Calculated properties

Within HSE06 + spin-orbit coupling, electrons in HfPtGe (Pnma) is found to have a Seebeck coefficient at 300 K (doping 1e+18 per cm³) of -12 μV/K, a Seebeck coefficient at 300 K (doping 1e+19 per cm³) of -14 μV/K, a Seebeck coefficient at 300 K (doping 1e+20 per cm³) of -30 μV/K and a Seebeck coefficient at 300 K (doping 1e+21 per cm³) of -19 μV/K.